Computed values

Ti2MnIn (P4/mmm) was studied in r²SCAN, where its volume of the unit cell equals 63.63 Å³ and its number of formula units Z equals 1.
Within PBEsol, La8N4S3Se3 (Pm) is found to have a cell volume of 438.8 Å³ and a number of formula units Z of 1.
Ba3SeO6 (R-3) was studied in PBEsol, where its unit cell volume (hexagonal axes, 30 atoms) equals 466.5 Å³ and its volume per atom equals 15.55 Å³.
PtCuTe4 (P2/m) was studied in vdW-DF2, where its cell volume equals 176.7 Å³ and its number of atoms in the cell equals 6.
Within PET-OMat-S (machine-learned potential), CuAl4MnSe8 (R3m) is found to have a unit cell volume (hexagonal axes) of 898.1 Å³ and a number of atoms in the cell of 42.
Within r2SCAN+rVV10, beta-As2Te3 (R-3m) is found to have a volume of the conventional unit cell (hexagonal axes) of 425.1 Å³ and a number of atoms in the cell of 15.
Within PBEsol, Ga2AlP2As (Imm2) is found to have a unit cell volume (12 atoms) of 252.2 Å³.
Pb4SnSe2Te3 (Imm2) was studied in PBEsol, where its conventional cell volume (Z = 2) equals 620.1 Å³.
Within r²SCAN, NdAlGe (I41md) is found to have a volume of the conventional unit cell (Z = 4) of 267.1 Å³ and a volume per atom of 22.26 Å³.
Within r²SCAN, Mg3WN4 (C2/m) is found to have a conventional cell volume of 386.0 Å³, a number of atoms in the cell of 32 and a volume per atom of 12.06 Å³.
Within r²SCAN, Ni3Sn (Pmmn) is found to have a volume of the unit cell of 100.6 Å³ and a number of formula units Z of 2.
NiAl4Pb (P4/mmm) was studied in PBEsol, where its unit cell volume (Z = 1) equals 114.6 Å³.
Ag2VO4 (C2/m) was studied in r²SCAN, where its cell volume equals 380.5 Å³, its number of atoms in the cell equals 28 and its volume per atom equals 13.59 Å³.
Within PBE0, CaBeZn2O4 (I-42m) is found to have a unit cell volume (Z = 2) of 175.2 Å³.
Within r2SCAN+U, BaCu2(PO4)2 (P-1) is found to have a cell volume V of 160.5 Å³, a number of atoms in the cell of 13 and a volume per atom of 12.35 Å³.
LuTaO4 (Pnc2) was studied in SevenNet-l3i5 (machine-learned potential), where its volume of the conventional unit cell (12 atoms) equals 152.2 Å³.
Within r²SCAN, Sc2Ir2B (Pmc21) is found to have a cell volume of 576.4 Å³ and a number of atoms in the cell of 40.
Ti4Ta2MoWSi8 (Amm2) was studied in r²SCAN, where its unit cell volume equals 478.2 Å³ and its number of atoms in the cell equals 32.
Within PBEsol, SbTe4 (P4/mcc) is found to have a unit cell volume (10 atoms) of 310.9 Å³ and a volume per atom of 31.09 Å³.
Mg5Cd7Sn12As24 (C2) was studied in r2SCANh, where its unit-cell volume (Z = 2) equals 2672 Å³.
Within PBEsol, Ge13Sn3 (R3m) is found to have a cell volume V (hexagonal axes) of 1199 Å³ and a number of formula units Z of 3.
Within r2SCAN+rVV10, Au2In2SeS3 (C2) is found to have a volume of the conventional unit cell of 394.4 Å³, a number of formula units Z of 2 and a volume per atom of 24.65 Å³.
In3GaP2As2 (Fmm2) was studied in r²SCAN, where its conventional cell volume equals 818.1 Å³, its number of formula units Z equals 4 and its volume per atom equals 25.56 Å³.
KRb3Sr4Bi4 (I4mm) was studied in r²SCAN, where its cell volume (24 atoms) equals 1143 Å³.
WMo3Ru4 (P-6m2) was studied in HSE06, where its cell volume V equals 114.5 Å³ and its number of atoms in the cell equals 8.
Within r²SCAN, Y6Se11 (C222) is found to have a cell volume V of 806.8 Å³ and a number of formula units Z of 2.
Ta4V12Cr3MnB16 (I4/m) was studied in r²SCAN, where its cell volume equals 717.1 Å³ and its number of formula units Z equals 2.
C7H7NO5 (P21/c) was studied in r2SCAN+rVV10, where its unit cell volume equals 728.0 Å³, its number of atoms in the cell equals 80 and its volume per atom equals 9.100 Å³.
TiBr (P-3m1) was studied in rev-vdW-DF2, where its unit-cell volume equals 84.76 Å³ and its number of atoms in the cell equals 4.
Pb4Te3S (Pm-3m) was studied in LDA, where its volume of the unit cell equals 246.9 Å³ and its number of formula units Z equals 1.
Pr5Co3Al2 (I213) was studied in PBE, where its unit cell volume (Z = 4) equals 932.0 Å³ and its volume per atom equals 23.30 Å³.
Within PBEsol, NbAlN2 (P-6) is found to have a cell volume V (12 atoms) of 126.8 Å³.